Task: estimate the r2SCAN result for tetragonal Ga1 Rh1 V2 in I4/mmm, #139.
Answer: reflectivity (450 nm) 59 %, reflectivity (550 nm) 59 %, reflectivity (633 nm) 61 % and reflectivity (650 nm) 60 %

Q: What does r2SCAN give for orthorhombic Ca1 Ga4 S7 in Pmn2_1, #31?
A: The d_NN(Ga–S) is 2.24 Å and the d_NN(Ca–S) is 2.76 Å.

Q: What does r2SCAN+rVV10 give for trigonal IrGe4(10-10) grown on orthorhombic SrH2(001) (remark: this method failed a lab check: work of separation)?
A: The W_sep is 1.54 J/m².

Task: estimate the r2SCAN+rVV10 result for tetragonal As1 Ca2 O1 Sb1 Sr2 in I4mm, #107 (at 300 K).
Answer: lattice thermal conductivity 3.8 W/mK, phonon thermal conductivity of the isotopically pure crystal 3.9 W/mK, polycrystalline lattice thermal conductivity (100 nm grain size) 2.6 W/mK, lattice thermal diffusivity α_L 2.6 mm²/s, isochoric heat capacity per unit volume 1.50 MJ/(m³ K) and heat-capacity-weighted phonon–phonon linewidth in per cent of frequency 1.7

Task: estimate the r2SCAN result for hexagonal Ge1 Nd1 Zn4 in P-6m2, #187.
Answer: modulus of rigidity 31.6 GPa and Young's modulus (Y) 83.8 GPa

Task: estimate the r2SCAN result for orthorhombic Ga3 Ni1 Sc1 in Pnma, #62.
Answer: real permittivity ε′ at 633 nm 0.85 and optical dielectric constant (imaginary part, 633 nm) 20

Q: What does LDA give for LiHBrI in Pm?
A: The conduction-band effective mass is 0.34 m_e.

Task: estimate the r2SCAN result for tetragonal Au2 Mg1 Zn2 in I4/mmm, #139.
Answer: mean Bader basin volume V_Bader of Mg 6.5 Å^3, mean Bader basin volume V_Bader of Au 27.0 Å^3 and mean Bader basin volume V_Bader of Zn 13.3 Å^3

Task: estimate the r2SCAN+rVV10 result for hexagonal PtSb(10-10) grown on orthorhombic GeS(100).
Answer: shortest interatomic distance across the interface 3.08 Å and interface dipole 0.18 eV

Q: What does r2SCAN with HSE06 band edges give for the S_i defect in spinel MgIn2S4 (remark: further charges may be stable)?
A: The E_ZPL (electron capture, initial charge +1) is 1.75 eV, the relaxation energy for electron capture in charge state +1 is 0.51 eV, the average phonon energy ⟨ħω⟩ for electron trapping at a defect of charge +1 is 30 meV, the S (Huang–Rhys, lower bound) for e⁻ capture at q = +1 is 17.2, the classical nonradiative multiphonon (NMP) barrier for electron capture in charge state +1 is 0.76 eV and the peak photon energy emitted if electron capture by the +1 charge state is radiative is 1.24 eV.

Task: estimate the HSE06 result for triclinic Be2 O7 V2 in P-1, #2.
Answer: calculated electronic band gap 3.37 eV

Task: estimate the r2SCAN+SOC result for orthorhombic Ba2 Bi2 Ca1 in Cmc2_1, #36 (remark: The undoped crystal's own electrons and holes change the coefficient by 10 μV/K or more up to 10¹⁸ per cm³ at 900 K, and the second set's often at heavier doping and lower temperature too. Those values hang on the gap, and on giving electrons and holes the same relaxation time. r2SCAN usually makes a gap too narrow).
Answer: S_undoped(600 K) -332 μV K⁻¹ and S_undoped(900 K) -278 μV K⁻¹